First-principles data

β-GaS [P6<sub>3</sub>/mmc] by vdW-DF-cx => unit cell volume 172.8 Å³, number of formula units Z 4, volume per atom 21.60 Å³
TlVBr<sub>2</sub>F [P4/mmm] by r2SCAN+U+rVV10 => volume of the unit cell 116.9 Å³, number of formula units Z 1
Ba4ZrTi3O12 [I4mm] by DFT-r2SCAN => unit cell volume (40 atoms) 534.8 Å³, volume per atom 13.37 Å³
NaNbO<sub>3</sub> [Pm-3m] by CHGNet 0.3.0 (machine-learned potential) => conventional cell volume 64.41 Å³, number of atoms in the cell 5
KCuO<sub>2</sub> [Cmcm] by DFT-r2SCAN => cell volume V 276.3 Å³, number of formula units Z 4, volume per atom 17.27 Å³
fluorite-type SnO2 [Fm-3m] by r2SCAN+rVV10 => unit cell volume (Z = 4) 128.7 Å³, volume per atom 10.72 Å³
NiInO<sub>3</sub> [R3] by r2SCAN+U => unit cell volume (hexagonal axes, 30 atoms) 318.9 Å³
ScNiRuIn [Pmmm] by DFT-r2SCAN => cell volume V 62.68 Å³, number of atoms in the cell 4
CaRu<sub>2</sub>Ge<sub>2</sub> [I4/mmm] by DFT-HSE06 => unit cell volume 179.8 Å³, number of formula units Z 2
InAlN2 [P3m1] by PBE+D3 => unit cell volume 52.05 Å³, number of formula units Z 1
BaMgTe<sub>2</sub> [Cm] by DFT-r2SCAN => unit cell volume 273.4 Å³, number of formula units Z 2
Pd<sub>4</sub>Ni<sub>2</sub>Sn<sub>3</sub> [Amm2] by optB88-vdW => unit cell volume 301.7 Å³, number of atoms in the cell 18
Ac<sub>2</sub>SeSBr<sub>2</sub> [P-4m2] by DFT-r2SCAN => unit cell volume 200.0 Å³, number of formula units Z 1
Na<sub>2</sub>SrHgP<sub>2</sub> [Pmc2<sub>1</sub>] by r2SCAN+rVV10 => volume of the conventional unit cell (Z = 2) 275.9 Å³, volume per atom 22.99 Å³
Ti<sub>2</sub>SiGe [Pmmm] by PET-MAD-S 1.6 (machine-learned potential) => unit cell volume 60.66 Å³, number of atoms in the cell 4, volume per atom 15.16 Å³
tetragonal LLTO (LiLaTi<sub>2</sub>O<sub>6</sub>) by MACE-MPA-0 (machine-learned potential) => cell volume V (10 atoms) 118.6 Å³
B2 PdAl by DFT (LDA) => conventional cell volume (2 atoms) 27.62 Å³
Na<sub>2</sub>In<sub>2</sub>SiS<sub>6</sub> [Cc] by vdW-DF2 => unit-cell volume (44 atoms) 1173 Å³, volume per atom 26.66 Å³
Cu<sub>2</sub>ZnSnS<sub>4</sub> [I-42m] by DFT-r2SCAN => cell volume V (16 atoms) 317.0 Å³
Ca2PdIn [P4/mmm] by r2SCAN-L => volume of the unit cell 99.83 Å³, number of formula units Z 1, volume per atom 24.96 Å³
Ge<sub>2</sub>V<sub>3</sub>O<sub>10</sub> [P4<sub>2</sub>/mnm] by r2SCAN+U => volume of the unit cell 288.6 Å³, number of atoms in the cell 30
Ti<sub>4</sub>Ru<sub>5</sub>Sn [P4/mmm] by PET-OMat-S (machine-learned potential) => cell volume V (Z = 1) 150.5 Å³
Sc<sub>2</sub>AlInN<sub>4</sub> [Cm] by DFT-PBEsol => volume of the conventional unit cell 173.2 Å³, number of atoms in the cell 16
Co<sub>5</sub>Ag<sub>2</sub> [C2/m] by EAM (force field) => volume of the conventional unit cell 182.8 Å³, number of atoms in the cell 14
orthorhombic GeSe by DFT (LDA) => cell volume V 170.9 Å³, number of atoms in the cell 8, volume per atom 21.36 Å³
Ti<sub>4</sub>NbN<sub>4</sub> [I4/m] by PET-OMat-S (machine-learned potential) => cell volume (18 atoms) 195.2 Å³
TiSn2S6 [C2/m] by HSE06+D3(BJ) => unit cell volume 373.0 Å³, number of formula units Z 2, volume per atom 20.72 Å³
Cu<sub>3</sub>Ir<sub>3</sub>S<sub>8</sub> [R-3m] by DFT-r2SCAN => volume of the conventional unit cell (hexagonal axes) 712.7 Å³, number of formula units Z 3
BeInCl<sub>2</sub> [P-4m2] by DFT-r2SCAN => volume of the unit cell 195.3 Å³, number of atoms in the cell 8
AlVS4 [I-4] by DFT-PBEsol => unit-cell volume (Z = 2) 266.1 Å³
OsBe3B2 [R3m] by DFT-r2SCAN => cell volume (hexagonal axes, 18 atoms) 142.7 Å³, volume per atom 7.930 Å³
Eu2H3Br [P-3m1] by SevenNet-0 (machine-learned potential) => volume of the unit cell 101.6 Å³, number of formula units Z 1